DFT results

formula  space group  case  functional  result
rhombohedral Sc<sub>2</sub>Al<sub>3</sub>BN<sub>6</sub>  R3  +2% biaxial strain in the (0001) plane  MACE-MPA-0 (machine-learned potential)  avg. in-plane stress (+ = tension) 4.263 GPa
A15 Ti<sub>3</sub>Ir  -  -  DFT-r2SCAN  formation energy -0.61 eV atom⁻¹